Simulation summary

formula & symmetry & functional & p-type zT_max at 900 K with κ$_{lat}$ extrapolated from 300 K \\
\hline
CdTe$_{2}$Zn & I$\bar{4}$2d, No. 122 & derived from AMSET without the carriers' screening of phonons (r2SCAN's bands fitted to HSE06's, with spin-orbit coupling), and from the phonons' Boltzmann equation (r2SCAN+rVV10) & 0.691 \\